Simulation summary

- ordered Hf0.5Zr0.5N (space group P-6m2, no. 187): DFT (r2SCAN) unit cell volume (4 atoms) 47.15 Å³
- Hf2NbTe2 (space group I4/mmm, no. 139): vdW-DF2 unit cell volume 270.3 Å³, number of atoms in the cell 10, volume per atom 27.03 Å³
- Y3Rh4 (space group R-3): DFT (r2SCAN) unit cell volume (hexagonal axes, 42 atoms) 791.7 Å³, volume per atom 18.85 Å³
- SmNiFeIn2 (space group I-4m2, no. 119): DFT (PBEsol) unit cell volume 203.5 Å³, number of formula units Z 2, volume per atom 20.35 Å³
- W2PtPd3 (space group Pmm2, no. 25): DFT (r2SCAN) unit cell volume (6 atoms) 89.48 Å³, volume per atom 14.91 Å³
- Cd2PdCl6 (space group C2/c): r2SCAN+rVV10 unit cell volume 925.9 Å³, number of atoms in the cell 36
- Co2Pt3Al5 (space group Cmmm): PET-OMat-S (machine-learned potential) unit cell volume 272.2 Å³, number of atoms in the cell 20, volume per atom 13.61 Å³
- IrPtCuGa (space group F-43m): DFT (PBEsol) unit cell volume (16 atoms) 215.0 Å³
- TlInV2O6 (space group R3, no. 146): PET-OMat-S (machine-learned potential) unit cell volume (hexagonal axes) 762.0 Å³, number of atoms in the cell 30, volume per atom 25.40 Å³
- Sr14Sn3As12 (space group R3): r2SCAN+rVV10 unit cell volume (hexagonal axes) 2550 Å³, number of atoms in the cell 87
- TlCdInI5Br (space group P1, no. 1): DFT (r2SCAN) unit cell volume 371.6 Å³, number of atoms in the cell 9
- MoWO6 (space group P4mm, no. 99): DFT (PBE) unit cell volume 115.5 Å³, number of formula units Z 1